Calculated properties

PBEsol predicts that Ga2O3 (P3121) has a unit cell volume of 199.5 Å³ and a number of atoms in the cell of 15.
PBE predicts that SnPbSi6 (R3m, rhombohedral) has a unit cell volume (hexagonal axes) of 583.5 Å³ and a number of formula units Z of 3.
SevenNet-l3i5 (machine-learned potential) gives Zr4VCN4 (I4mm, tetragonal) a unit-cell volume of 238.3 Å³, a number of formula units Z of 2 and a volume per atom of 11.91 Å³.
PBE predicts that germanium dioxide (P6_422, hexagonal) has a unit cell volume (9 atoms) of 151.8 Å³ and a volume per atom of 16.86 Å³.